Computed values

* YScFe2O6 (P-3m1): DFT-PBE (remark: another spin order may be lower) net magnetic moment 8.46 μB per formula unit